DFT results

formula  symmetry  method  crystal density [g/cm3]  energy above the convex hull of competing phases [meV per atom]  cohesive energy of the solid [eV per atom]  DOS at the Fermi level [per eV per atom]
InPt2Pd2  No. 15  DFT (r2SCAN)  14.97  50  4.74  0.61
Al5Ni4Mn7  No. 215  DFT (r2SCAN)  6.07  53  4.03  0.45